| Crystal | Symmetry | Method | Result |
|---|---|---|---|
| WTa$_{2}$Nb$_{4}$ | C2/m, no. 12 | PET-MAD-S 1.6 (machine-learned potential) | Voigt–Reuss–Hill shear modulus 30.54 GPa; E$_{Hill}$ 84.79 GPa; highest Gamma-point phonon wavenumber of the calculated cell 181.3 1/cm; ΔE$_{mix}$ vs. C2/m WNb$_{6}$ and C2/m WTa$_{6}$ -3.813 meV per atom; VRH Poisson's ratio 0.389; polycrystalline longitudinal sound velocity 3.702 km s⁻¹ |
| LuBiO$_{4}$ | C2/c, no. 15 | DFT-r2SCAN | electron DOS mass m$_{de}$ 0.31 m_0; effective density of states in the conduction band at room temperature 4.3e+18 cm^-3; ΔE to next CB 1.48 eV; hole effective mass 3.6 m_0; density of states effective mass of holes 3.7 m_0; effective density of states in the valence band at room temperature 1.8e+20 cm^-3 |